r²SCAN gives the La-Pt-Ag compound La₅PtAg₄ (space group P4/mmm) (remark: metallic, and in good metals electrons carry most of the heat) a Pugh's ductility index (B/G) of 3.77, a longitudinal wave velocity of 3.16 km/s, a transverse wave speed c_T of 1.40 km/s, an average sound velocity of 1.58 km/s, a characteristic Debye temperature Θ of 156 K and a minimum phonon thermal conductivity of 0.37 W/(m K).